niobium mononitride [I4_1md]; DFT-PBEsol; unit cell volume 85.18 Å³; number of atoms in the cell 8; volume per atom 10.65 Å³
rhodium orthovanadate [I4_1md]; DFT-r2SCAN; unit cell volume (Z = 4) 242.9 Å³
ordered AgGeSbSe2.5S0.5 [Pc]; DFT-r2SCAN; unit cell volume (24 atoms) 607.0 Å³
HfSe2Te6Zr3 [P2/m]; r²SCAN+rVV10; unit cell volume 359.6 Å³; number of formula units Z 1; volume per atom 29.97 Å³